With r2SCAN, we obtain for GeSi₆C (Amm2) (-0.75% [001] uniaxial strain) a largest Ge–ligand distance in the first coordination shell of 2.368 Å and an average transverse strain of 0.203 %.